First-principles data

1. barium tungstate-II, potassium-for-barium substitution (KBa), Wyck. 4e, frac. coords [0.5, 0.56, 0.85]: r2SCAN with HSE06 band edges no-phonon line energy for electron trapping by the defect in charge state 0 3.98 eV, relaxation energy for electron capture in charge state 0 1.47 eV, average phonon energy ⟨ħω⟩ for electron trapping at a defect of charge 0 59 meV, lower bound on the Huang–Rhys factor S for electron capture in charge state 0 24.8, classical barrier for electron capture by multiphonon emission at a center of charge 0 1.07 eV, luminescence band maximum for radiative capture of an electron by the defect with charge 0 2.51 eV